Simulation summary

Q: What does HSE06+D3 give for Cd4GeTe2Se4 (space group Cc)?
A: The bulk modulus in HSE06 is 35 GPa, the shear modulus in HSE06 is 18 GPa, the Young's modulus in HSE06 is 46 GPa, the mean sound speed is 1.92 km/s and the shear modulus of the softest plane and direction is 16.2 GPa.

Task: estimate the r2SCAN result for TaNb2Pd (space group Cmmm).
Answer: states at Fermi level with spin-orbit coupling 0.83 per eV per atom

Task: estimate the r2SCAN+U result for CsNiTiOF5 (space group Imma).
Answer: formation energy -3.06 eV per atom

Q: What does r2SCAN give for Cu2HgSnS4 (space group I-42m)?
A: The rms displacement at 298 K (Cu, c) is 0.140 Å, the rms displacement at 298 K (Cu, perpendicular to c) is 0.132 Å, the rms displacement at 298 K (Hg, c) is 0.144 Å, the rms displacement at 298 K (Hg, perpendicular to c) is 0.145 Å, the rms displacement at 298 K (Sn, c) is 0.095 Å and the rms displacement at 298 K (Sn, perpendicular to c) is 0.097 Å.

Task: estimate the HISS result for V_{Hf}^{×} (site 4 of 4) in Hf4CN3 (space group C2/m) (supercell of 48 atoms).
Answer: density of states within about 0.4 eV of the Fermi level 0.187 states/eV per atom

Q: What does r2SCAN+U shifted to the HSE06 gap give for α-nickel molybdate?
A: The onset of direct absorption at 1 per μm is 4.26 eV, the calculated onset above band gap is 0.19 eV, the onset of direct absorption at 10 per μm is 4.50 eV, the direct absorption at 589 nm is 0.00 per μm and the efficiency of an ideal solar cell 0.5 μm thick by direct absorption is 0.0 %.

Task: estimate the HSE06 result for gadolinium pyrosilicate (space group C2/m) (at 10 GPa).
Answer: lowest optical phonon at the zone centre (negative if imaginary) 70.01 cm⁻¹

Task: estimate the r2SCAN result for VAu2 (space group Immm).
Answer: interband ε2 (3 eV) 19 and interband ε2 (5 eV) 9.6